Simulation summary

La2GdO4Br [P4/mmm]; r²SCAN+rVV10 (remark: the magnetic order is undecided); total spin moment: 0.00 μB per formula unit
MgFeCr4O8 [F-43m]; HSE06 hybrid DFT (remark: the magnetic order is undecided); total spin moment: 2.00 μB per formula unit
LiNpSbS4 [Imma]; r²SCAN+rVV10; total spin moment: 0.00 μB per formula unit
Nb6Mo5Ir [Immm]; r2SCAN meta-GGA; total spin moment: 0.00 μB per formula unit
Mn2FeReO6 [P1]; r²SCAN+U; total spin moment: 0.00 μB per formula unit
Cu2NiSiSe4 [Fmm2]; r2SCAN meta-GGA; total spin moment: 0.00 μB per formula unit
CrRu2ZnN [P4/mmm]; GAM (remark: another spin order may be lower); total spin moment: 2.47 μB per formula unit
WVTe4 [P-6m2]; optB86b-vdW (remark: another spin order may be lower); total spin moment: 0.88 μB per formula unit
Sr3GdB3N6 [R-3m]; r2SCAN meta-GGA (remark: the magnetic order is undecided); total spin moment: 7.00 μB per formula unit
Fe3CoPdCu [P3m1]; r2SCAN meta-GGA (remark: another spin order may be lower); total spin moment: 10.70 μB per formula unit
Lu2WO6 [P2/c]; r2SCAN meta-GGA; total spin moment: 0.00 μB per formula unit
Nb16Co15Ge16 [I-43m]; r2SCAN meta-GGA; total spin moment: 0.00 μB per formula unit